Calculated properties

When GaGeSb [R-3m] is calculated with r2SCAN+rVV10, the volume is 26.6 Å³ per atom.
We ran DFT (LDA) on Ti4SiGe3 [Cm] and found that its volume is 14.9 Å³ per atom.
We ran Stillinger-Weber (force field) on CdHgSTe [Pmm2] (+1.6% biaxial strain in the (001) plane) and found that its volume is 29.5 Å³ per atom.
We ran hybrid DFT (HSE06) on BaSrSi₄O₄N₄ [P1] and found that its volume is 13.4 Å³ per atom.
We ran DFT (r2SCAN) on Ta₂V₃Si [P6₃/mmc] and found that its volume is 14.6 Å³ per atom.
We ran DFT (r2SCAN) on Ag₂CuSi [P4/mmm] and found that its volume is 15.3 Å³ per atom.
We ran DFT (r2SCAN) on Nb5Ru [Cmmm] and found that its volume is 17.1 Å³ per atom.
When LaOH [F4̄3m] is calculated with MACE-MPA-0 (machine-learned potential), the volume is 14.9 Å³ per atom.
When InAl₃AsP₃ [R3m] is calculated with DFT (r2SCAN), the volume is 22.4 Å³ per atom.
We ran DFT (PBEsol) on TaRuW₂Mo₂ [I4/mmm] and found that its volume is 15.5 Å³ per atom.
When HfAl₂Si [Cmcm] is calculated with AM05, the volume is 16.2 Å³ per atom.
When Ta₆Mo₅Ir [Immm] is calculated with DFT (r2SCAN), the volume is 16.5 Å³ per atom.
We ran PET-OMAD-S (machine-learned potential) on Zr₂RhZn [Fm3̄m] and found that its volume is 17.6 Å³ per atom.
We ran DFT (r2SCAN) on Zr₆FeGe₂ [P6̄2m] and found that its volume is 19.9 Å³ per atom.
When MgZnAsI [R3̄m] is calculated with DFT (r2SCAN), the volume is 25.2 Å³ per atom.
When Y2V2O7 [Fd-3m] (+1.5% biaxial strain in the (111) plane) is calculated with SevenNet-0 (machine-learned potential), the volume is 12.0 Å³ per atom.
When SrPtAgGe₂ [I4̄m2] is calculated with hybrid DFT (HSE06), the volume is 20.6 Å³ per atom.
When Mo₉Zn₇Al₂₀ [C2/m] is calculated with OFR2, the volume is 14.5 Å³ per atom.
We ran DFT (r2SCAN) on Sc₆RuSe₂ [P6̄2m] and found that its volume is 20.1 Å³ per atom.
We ran DFT (r2SCAN) on Be2BPN4 [I-42m] and found that its volume is 7.2 Å³ per atom.
We ran r2SCAN+rVV10 on Li₂Pb₂WO₆ [P3̄] and found that its volume is 14.8 Å³ per atom.
We ran DFT (r2SCAN) on Ca5Al5Sb [P-6m2] and found that its volume is 25.2 Å³ per atom.
We ran PET-MAD-S 1.6 (machine-learned potential) on RbKAgAs [P2₁/m] and found that its volume is 31.3 Å³ per atom.
When Nb₂Mo₃Se₁₀ [Cm] (-2.4% biaxial strain in the (001) plane) is calculated with rVV10, the volume is 20.9 Å³ per atom.